rMS-RPBEl run on LaPd2Al3 (space group P6/mmm) finished: unit cell volume = 112.0 Å³, number of formula units Z = 1
PBEsol run on Ga2Al2BSb5 (space group R3m) finished: unit-cell volume (hexagonal axes) = 802.4 Å³, number of atoms in the cell = 30, volume per atom = 26.75 Å³
PET-OMat-S (machine-learned potential) run on Sr2CuPd3P4 (space group P-4m2) finished: volume of the conventional unit cell = 181.7 Å³, number of atoms in the cell = 10
PET-OMAD-S (machine-learned potential) run on Hg6SSe2Te3 (space group Pmm2) finished: volume of the unit cell (12 atoms) = 372.7 Å³